Compound & Symmetry & System & Theory & Peak figure of merit with electrons at 600 K for the lattice scaled from 300 K \\
\hline
CuAs2 & P21/c & temperature: 300 & derived from AMSET without the carriers' screening of phonons (r²SCAN's bands fitted to HSE06's, with spin-orbit coupling), and from the phonons' Boltzmann equation (r²SCAN) & 2.71 \\
ScSiTe₃ & R3̄ & temperature: 300 & derived from AMSET without the carriers' screening of phonons (r²SCAN's bands fitted to HSE06's, with spin-orbit coupling), and from the phonons' Boltzmann equation (r²SCAN+rVV10) & 0.44 \\